Computed values

cubic MnRh2Te4 (space group Fd-3m)
functional: r2SCAN+rVV10
distance to the convex hull: 43 meV atom⁻¹
energy of cohesion: 4.04 eV/atom
D_calc: 7.28 g/cm^3
energy of formation including the spin-orbit interaction: -0.437 eV/atom

monoclinic KTl2Br4 (space group P2/m)
functional: r2SCAN+rVV10
distance to the convex hull: 104 meV atom⁻¹
energy of cohesion: 2.70 eV/atom
D_calc: 4.64 g/cm^3
energy of formation including the spin-orbit interaction: -1.008 eV/atom

orthorhombic MnPd3O6 (space group Cmmm)
functional: r2SCAN+U
distance to the convex hull: 13 meV atom⁻¹
D_calc: 6.99 g/cm^3

rhombohedral KBa2IO6 (space group R-3)
functional: r2SCAN
distance to the convex hull: 0.0 meV atom⁻¹
energy of cohesion: 4.26 eV/atom
D_calc: 5.47 g/cm^3
energy of formation including the spin-orbit interaction: -1.930 eV/atom

tetragonal KBa2Ta3O10 (space group P4/mmm)
functional: r2SCAN
distance to the convex hull: 37 meV atom⁻¹
energy of cohesion: 6.73 eV/atom
D_calc: 6.91 g/cm^3
energy of formation including the spin-orbit interaction: -3.148 eV/atom

monoclinic CsSrAsS4 (space group P2_1/m)
functional: r2SCAN+rVV10
distance to the convex hull: 0.0 meV atom⁻¹
energy of cohesion: 3.83 eV/atom
D_calc: 3.44 g/cm^3

monoclinic RbK2PuF6 (space group P2_1/c)
functional: r2SCAN
distance to the convex hull: 43 meV atom⁻¹
energy of cohesion: 4.50 eV/atom
D_calc: 4.23 g/cm^3
energy of formation including the spin-orbit interaction: -3.390 eV/atom

C4H8N10O6 (space group P-1)
functional: r2SCAN+rVV10
distance to the convex hull: 534 meV atom⁻¹
energy of cohesion: 4.22 eV/atom
D_calc: 1.83 g/cm^3

ScCm2NbO7 (space group Imma)
functional: r2SCAN
distance to the convex hull: 32 meV atom⁻¹
energy of cohesion: 6.91 eV/atom
D_calc: 8.46 g/cm^3
total moment μ_tot: 0.00 μB per formula unit
energy of formation including the spin-orbit interaction: -3.452 eV/atom

La12Cu6O25 (space group C2)
functional: r2SCAN
distance to the convex hull: 40 meV atom⁻¹
energy of cohesion: 6.08 eV/atom
D_calc: 7.10 g/cm^3

triclinic Y2MgCrO6 (space group P-1)
functional: r2SCAN+U
distance to the convex hull: 54 meV atom⁻¹
D_calc: 5.29 g/cm^3

cubic rubidium hexabromotitanate(IV) (space group Fm-3m)
functional: r2SCAN+rVV10
distance to the convex hull: 0.0 meV atom⁻¹
energy of cohesion: 3.43 eV/atom
D_calc: 4.13 g/cm^3